DFT results

Ti2Fe (I4/mcm, No. 140) (at the lattice parameters of Zr2Fe) was studied in LDA, where its density of states within about 0.2 eV of the Fermi level equals 1.421 states/eV per atom. TaW2MoC4 (Pmm2, No. 25) was studied in PBEsol, where its lowest optical phonon at the zone centre (negative if imaginary) equals 153.1 cm⁻¹, its electron-phonon coupling constant λ equals 0.347 and its electrons' mean free path at 300 K equals 8.505 nm.